LaPuH2Cl4 (P-6m2); HSE06; calculated E_gap: 3.44 eV
Cu₃YSe₃ (R-3); HSE06; calculated E_gap: 2.05 eV; vs experiment: Cu3YSe3 (trigonal, P-3): band gap = 0.88 eV (thermal gap from conductivity)
B₈O (Cm); HSE06; calculated E_gap: 3.15 eV
Sn₁₅Cu₄₈As (Fmm2), spin-restricted; r²SCAN; calculated E_gap: 0.00 eV
Al₂CuAgSe₄ (I-42m); DD-RSH-CAM with spin-orbit coupling; calculated E_gap: 2.27 eV
ZnHg₄Se₂Te₃ (R3m); GGA-PBEsol; calculated E_gap: 0.00 eV
Pt₂RhFe₃ (P4/mmm); r²SCAN; calculated E_gap: 0.00 eV
TlCs₃Te₄ (Immm); HSE06; calculated E_gap: 0.63 eV